Calculated properties

| Compound | Space group | System | Theory | Result |
|---|---|---|---|---|
| 2H-WS<sub>2</sub> | P6<sub>3</sub>/mmc, #194 | complex of an oxygen atom occupying a sulfur lattice site and a molybdenum atom occupying a tungsten lattice site | DFT-HSE06 | complex binding energy for Fermi energy at the valence band edge (> 0 is attractive) -0.05 eV; complex binding energy for Fermi energy at mid-gap (> 0 is attractive) -0.05 eV; complex binding energy for Fermi energy at the conduction band edge (> 0 is attractive) -0.05 eV; complex binding energy for neutral pair from neutral constituents (> 0 is attractive) -0.05 eV |
| Y<sub>4</sub>TiSi<sub>2</sub>O<sub>9</sub>F<sub>6</sub> | Cmcm, #63 | T = 600 K | DFT-r2SCAN | median free path of the heat carriers 16 nm; median speed of heat-carrying phonons 3.1 km/s; median phonon lifetime (heat-carrying modes) 3.9 ps |